DFT results

## Zn3Ag2La (P6/mmm)
r2SCAN results
ρa(300 K): 27 micro-ohm cm
electrical resistivity along the c axis at room temperature: 22 micro-ohm cm

## VCr3Al (Cm)
r2SCAN results
average Bader volume per V atom: 12.2 Å3
average Bader volume per Cr atom: 14.0 Å3
average Bader volume per Al atom: 12.9 Å3

## YMoN3 (P21/m)
r2SCAN results
ΔEf: -1.10 eV atom⁻¹

## Sn7TiO16(010) surface (Immm), terminated by 4 O, with TiSn7O8 beneath, from the bulk band edges
r2SCAN results
surface EA: 5.61 eV